DFT results

Calculations on Cu3RuF7 (space group Cm) with PBEsol (remark: another spin order may be lower) yield a total magnetic moment per formula unit of 2.00 μB.
Calculations on TlAuF4 (space group I4/mcm) with r2SCAN yield a total magnetic moment per formula unit of 0.00 μB.
Calculations on GaAl3Sb4 (space group P-43m) with r2SCAN+rVV10 yield a total magnetic moment per formula unit of 0.00 μB.
Calculations on TiReSSe3 (space group P3m1) with r2SCAN+D3(BJ)+SOC (remark: another spin order may be lower) yield a total magnetic moment per formula unit of 0.77 μB.
With r2SCAN+rVV10, we obtain for Ga2Se (gallium(I) selenide) (space group P2_1/c) a total magnetic moment per formula unit of 0.00 μB.
With DD-RSH-CAM, we obtain for RbKMn2F6 (space group I-42m) (remark: not the ground state) a total magnetic moment per formula unit of 10.0 μB.
With LDA, we obtain for La2RuAlO6 (space group P4/mmm) a total magnetic moment per formula unit of 0.00 μB.
Calculations on LiLaI2 (space group R-3m) with r2SCAN+rVV10 yield a total magnetic moment per formula unit of 0.00 μB.
With r2SCAN, we obtain for Lu(BF4)F2 (space group Pbca) a total magnetic moment per formula unit of 0.00 μB.
With r2SCAN+rVV10, we obtain for Ba2SnMnO6 (space group Fm-3m) (remark: not the ground state) a total magnetic moment per formula unit of 3.0 μB.
Calculations on Mn4GaAlP4 (space group C2/m) with PBE (remark: another spin order may be lower) yield a total magnetic moment per formula unit of 2.13 μB.
With r2SCAN, we obtain for KCu3Re6Te3S8 (space group R3c) a total magnetic moment per formula unit of 0.00 μB.
Calculations on GdAs (space group Fm-3m) with vdW-DF2 (remark: in its own antiferromagnetic order) yield a total magnetic moment per formula unit of 0.00 μB.
With r2SCAN, we obtain for O3-lithium iron(III) oxide a total magnetic moment per formula unit of 0.00 μB.
With r2SCAN, we obtain for TlCrO2Cl2 (space group Pmm2) (remark: another spin order may be lower) a total magnetic moment per formula unit of 3.0 μB.
With r2SCAN, we obtain for CaSi7N10 (space group Pc) a total magnetic moment per formula unit of 0.00 μB.
With r2SCAN+rVV10, we obtain for Cu2CdGeTe4 (space group I-4) a total magnetic moment per formula unit of 0.00 μB.
With r2SCAN, we obtain for Ba3Lu4O9 (space group R32) a total magnetic moment per formula unit of 0.00 μB.
Calculations on Ti2MnRu (space group Fm-3m) with r2SCAN (remark: doubtful) yield a total magnetic moment per formula unit of 0.66 μB.
Calculations on AgCrOF2 (space group I4/mcm) with r2SCAN+rVV10 yield a total magnetic moment per formula unit of 0.00 μB.
With HSE06, we obtain for Ca3SnSe4 (space group Cmmm) a total magnetic moment per formula unit of 0.00 μB.
With r2SCAN, we obtain for Mn5Ga3 (space group P4/mmm) a total magnetic moment per formula unit of 0.00 μB.
Calculations on FeCoB (space group P4/mbm) with PBE yield a total magnetic moment per formula unit of 2.98 μB.
With r2SCAN, we obtain for PdTiTeO6 (space group P-31c) a total magnetic moment per formula unit of 0.00 μB.